Q: What does r²SCAN give for Ba3Sr (space group P-6m2, no. 187)?
A: The states at the Fermi level per eV per atom of its element (Ba 5d) is 0.43 and the states at the Fermi level per eV per atom of its element (Sr 4d) is 0.31.

Q: What does r²SCAN give for V5Fe6Sn (space group Immm, no. 71)?
A: The states at the Fermi level per eV per atom of its element (V 3d) is 0.58, the states at the Fermi level per eV per atom of its element (Fe 3d) is 0.75, the states at the Fermi level per eV per atom of its element (Sn 5s) is 0.010 and the states at the Fermi level per eV per atom of its element (Sn 5p) is 0.11.